Simulation summary

r²SCAN run on Ta5CrMn4 (P4/mmm) finished: G-modulus = 121 GPa, elastic modulus = 310 GPa, Poisson's ratio = 0.29, mass per unit volume = 13.7 g/cm3, bulk modulus under hydrostatic loading = 242 GPa, universal elastic anisotropy index = 0.37
PET-OMAD-S+D3(BJ) (machine-learned potential) run on beta-As2Te3, +0.8% isotropic strain within the (0001) plane finished: lowest optical-branch frequency at the BZ center (negative for an imaginary mode) = 67.53 cm⁻¹
r²SCAN run on AgIr2S4 (Fd-3m) finished: computed fundamental gap including spin–orbit effects = 0.00 eV
r²SCAN run on MnPd5S (P4/mmm) finished: maximum magnetic moment on an individual atom = 4.31 Bohr magnetons, magnetisation μ0M = 0.00 T, Fermi-level spin polarization magnitude = 0.00 %, energy advantage of parallel spin alignment over the best alternative arrangement = -7 meV per magnetic atom
HSE06 with spin–orbit coupling run on Si1−xGex (x = 0.40625)/Si1−xGex (x = 0.75) heterostructure on Si0.25Ge0.75(001) finished: conduction band lineup (Si0.25Ge0.75 measured from Si0.59375Ge0.40625) = 0.355 eV, valence band lineup (Si0.59375Ge0.40625 measured from Si0.25Ge0.75) = -0.203 eV, computed band gap of Si0.59375Ge0.40625 = 0.772 eV, computed band gap of Si0.25Ge0.75 = 0.925 eV
r²SCAN run on SrAg4Sb2(0001) slab (R-3m), terminated by Ag over Ag and Sb finished: isotropic part of the surface stress tensor (positive for tension) = -0.7 N/m
r²SCAN+rVV10 run on ZrC (100)/single-layer GaSe contact finished: unrelaxed work of separation W_sep = 0.515 J/m^2, interface distance d = 3.061 Å, contact work function = 3.991 eV, sheet-induced vacuum level shift = -0.149 eV
r²SCAN shifted to the HSE06 gap run on Rb2Pt(CO3)2 (C2/m) finished: n at 589 nm along the indicatrix axis 13° from the crystallographic c axis = 1.62, 589 nm refractive index along an indicatrix axis inclined at 13° to a = 1.71, index of refraction along b at a wavelength of 589 nm = 1.80
r²SCAN run on Mg3PdAg2 (P-3m1) finished: heat of formation = -0.38 eV atom⁻¹
r²SCAN run on MgRh2Zn2Ga2 (R-3m) finished: volume-normalised absorption cross-section of a small spherical particle in water over 400–700 nm = 18 μm²/μm³, volume-normalised absorption cross-section of a small spherical particle in water over 700–1350 nm = 7.1 μm²/μm³
r²SCAN with spin–orbit coupling run on Ba3LaIrO6 (R-3c), electrons finished: maximum power factor per unit relaxation time (PF/τ) at room temperature = 8.3 ×10¹⁰ W/(m K² s), maximum power factor per unit relaxation time (PF/τ) at 600 K = 20 ×10¹⁰ W/(m K² s), maximum power factor per unit relaxation time (PF/τ) at 900 K = 28 ×10¹⁰ W/(m K² s)
HSE run on Ni5GaSe8 (F-43m) finished: computed spin-resolved band gap (one channel) = 1.56 eV